According to r2SCAN+rVV10, Ba$_{5}$Ag$_{2}$N (Fmmm) has a ρλ product along the least favorable axis of 54.6 ×10⁻¹⁶ Ω m² and a degree of transport spin polarisation of -5 %. At the r2SCAN meta-GGA level, MnAu$_{3}$Zn (P2$_{1}$/m) shows a B$_{0}$ of 130 GPa. According to r2SCAN meta-GGA, Na$_{2}$Mg$_{5}$(PO$_{4}$)$_{4}$ (P$\bar{1}$) has a mean net atomic charge of Na from Bader analysis of 0.90 e, a mean net atomic charge of Mg from Bader analysis of 1.78 e, a mean net atomic charge of P from Bader analysis of 3.89 e and a mean net atomic charge of O from Bader analysis of -1.64 e. At the r2SCAN meta-GGA level, Y2Pd4CuGa3 (P-4m2) shows a B$_{0}$ of 120 GPa. According to r2SCAN+rVV10 shifted to the HSE06 gap, C$_{8}$H$_{6}$O$_{5}$Pb (P2$_{1}$/c) has a long-wavelength index of refraction of 1.88, a high-frequency dielectric constant of 3.54, a 589 nm refractive index of 1.94, a Δn (long-wavelength limit) of 0.316, a Δn at 589 nm of 0.374 and an Abbe no. of 19. According to r2SCAN meta-GGA, W$_{2}$Ga$_{2}$Al$_{7}$ (C2/m) has a real dielectric function ε$_{1}$(633 nm) of 12 and an imaginary permittivity ε″ at 633 nm of 19. At the r2SCAN+rVV10 level, Si$_{2}$SSe$_{3}$ (Cm) shows a cell volume per atom of 27.2 A^3/atom. According to r2SCAN+rVV10, C$_{15}$H$_{11}$I$_{2}$MnN$_{3}$ (C2/c) has an electron effective mass along the b axis of 5.0 m_0 and a m$_{e}$* at 6° from a of 33 m_0. At the r2SCAN+U level, Ba$_{2}$FeInO$_{5}$ (Imma) (at a temperature of 300 K) shows a 50% quantile of the κ$_{L}$-weighted phonon frequency distribution for a 100 nm grain size of 73 cm^-1 and a 90% quantile of the κ$_{L}$-weighted phonon frequency distribution for a 100 nm grain size of 341 cm^-1. According to r2SCAN+rVV10 shifted to the HSE06 gap, CsKHfS$_{3}$ (C2/c) has a refractive index (589 nm, nearly ⊥ bc plane) of 2.05, a RI at 589 nm (along b) of 2.19 and a refractive index at 7° from [001] at a wavelength of 589 nm of 2.25. At the r2SCAN meta-GGA level, Ba$_{3}$Cu$_{3}$Sc$_{4}$O$_{12}$ (I4/mcm) (at a temperature of 600 K) shows a size of cubic forces relative to harmonic forces in per cent for classical thermal motion of 22, a 4ph percentage of the scattering rate of heat-carrying modes of 19 and a percentage contribution of tunneling to thermal conductivity of 47. According to HSE06 + spin-orbit coupling, Zn$_{5}$Te$_{4}$S (Imm2) has an undoped a-axis Seebeck coefficient at 900 K of -84 μV/K, a thermopower S (undoped, b direction, 900 K) of -1047 μV/K and an undoped thermopower at 900 K with ∇T along c of -633 μV/K. At the HSE06 hybrid DFT level, NaUO4 (R-3m) (+3.6% biaxial strain in the (0001) plane) shows a density of electronic states g(E) within roughly 0.2 eV on either side of the Fermi level of 0.183 states/eV per atom, a ΔE vs. the undeformed cell of 28.31 meV atom⁻¹ and a ⟨σ$_{∥}$⟩ (tension positive) of 8.812 GPa. According to r2SCAN meta-GGA, Mg$_{3}$Rh$_{2}$IrSn$_{3}$ (P$\bar{6}$2m) has a mean net atomic charge of Mg from Bader analysis of 1.59 e, a mean net atomic charge of Rh from Bader analysis of -1.21 e, a mean net atomic charge of Ir from Bader analysis of -2.30 e and a mean net atomic charge of Sn from Bader analysis of -0.02 e. According to r2SCAN meta-GGA, Fe$_{6}$NiPt$_{5}$ (Immm) has a cell volume per atom of 13.5 A^3/atom. According to PBEsol+D3, In$_{5}$PAsSb$_{3}$ (Imm2) (under 1 GPa) has a cell volume per atom of 30.5 A^3/atom. At the r2SCAN+U+rVV10 level, Fr$_{2}$VI$_{5}$ (Fmm2) shows a V spin moment magnitude (with SOC) of 2.00 Bohr magnetons. According to r2SCAN meta-GGA, YPtGe$_{2}$ (Cmcm) has an intensity reflection coefficient at 450 nm of 50 %, an intensity reflection coefficient at 550 nm of 49 %, an intensity reflection coefficient at 633 nm of 51 % and an intensity reflection coefficient at 650 nm of 52 %. At the PET-MAD-S 1.6 (machine-learned potential) level, Ti$_{3}$NbMoAl (I4/mmm) shows a cell volume per atom of 16.6 A^3/atom. At the r2SCAN meta-GGA level, monoclinic Ag$_{2}$Mo$_{2}$O$_{7}$ (P2$_{1}$/c) shows a mean net atomic charge of Ag from Bader analysis of 0.81 e, a mean net atomic charge of Mo from Bader analysis of 2.75 e and a mean net atomic charge of O from Bader analysis of -1.02 e. At the r2SCAN meta-GGA level, Pd$_{3}$Cu$_{2}$Ge (Cmmm) shows an elastic-constant Debye temperature T$_{D}$ of 318.9 K. At the r2SCAN+rVV10 level, UO$_{2}$Br (Cmcm) shows a rigidity modulus of 31.8 GPa, a Young's modulus of 79.1 GPa, a Poisson ratio of 0.24, a calculated density of 7.00 g/cm³, a bulk modulus B of 30.4 GPa and an A^U of 7.6. According to r2SCAN+rVV10 with HSE06 band edges, a Ge-on-Se antisite defect (Ge$_\text{Se}$) in Sc$_{2}$GeSe$_{4}$ (Fd$\bar{3}$m) has a ZPL (h⁺ capture at q = -2) of 0.66 eV, a reorganization energy for hole capture by the q = -2 defect of 0.12 eV, an average phonon energy for hole capture in charge state -2 of 24 meV, a lower bound on the Huang–Rhys factor S for hole capture in charge state -2 of 5.2, a classical activation energy for non-radiative capture of a hole by the defect with charge -2 of 0.57 eV and a luminescence band maximum for radiative capture of a hole by the defect with charge -2 of 0.53 eV. According to r2SCAN meta-GGA, Ag$_{2}$SO$_{4}$ (I$\bar{4}$2m) has a maximum phonon wavenumber of 1125 cm^-1, a highest Γ-point LO phonon wavenumber of 1125 cm^-1, an average phonon frequency ⟨ω⟩ of 389 cm^-1, a Θ$_{D}$ from the first moment of the phonon DOS of 746 K, a largest phonon band gap of 323 cm^-1 and a phonon zero-point energy E$_{ZP}$ of 72.3 meV atom⁻¹. At the r2SCAN+rVV10 level, Cs$_{2}$LiNbS$_{4}$ (P$\bar{1}$) shows a % change in a per 1% change in cell volume of 0.25, a relative change in lattice constant b (%) for a volume expansion of 1% of 0.43 and a linear strain along c (%) per 1% increase in volume of 0.33. According to r2SCAN meta-GGA, YAg$_{8}$Zn$_{4}$ (I4/mmm) has a shortest Zn–Zn bond length of 2.58 Å, a minimum silver–zinc bond distance d$_{min}$ of 2.68 Å and a minimum yttrium–silver bond distance d$_{min}$ of 3.24 Å. At the a hydrogen-like model (on r2SCAN's band mass) level, an Al interstitial defect (Al$_\text{i}$) in SnWO$_{4}$ (Pnna) (remark: a hydrogen-like estimate) shows a depth of the donor charge transition level from the CBM of 0.02 eV. At the AM05 level, Ca$_{2}$O$_{2}$Cl$_{3}$ (C2/m) (-1% strain applied along the [100] axis) shows a density of electronic states g(E) within roughly 0.2 eV on either side of the Fermi level of 0.654 states/eV per atom. At the r2SCAN meta-GGA level, Pd$_{6}$Pt$_{5}$Sn (Cmmm) shows an interband ε$_{2}$ at 3 eV of 11 and an interband ε$_{2}$ at 5 eV of 4.9. At the r2SCAN meta-GGA level, Sn4SbAs5 (I4/mmm) shows a mean Bader basin volume V$_{Bader}$ of Sn of 22.0 Å³, a mean Bader basin volume V$_{Bader}$ of Sb of 24.3 Å³ and a mean Bader basin volume V$_{Bader}$ of As of 25.4 Å³. According to r2SCAN shifted to the HSE06 gap, SrCaPdO$_{3}$ (C2/m) has a refractive index at 589 nm for light polarized along c of 2.11, a refractive index at 589 nm normal to the bc plane of 2.31 and a RI at 589 nm (along b) of 2.40. According to rMS-RPBEl, AgVS2 (P63/mmc) has a cell volume per atom of 17.4 A^3/atom.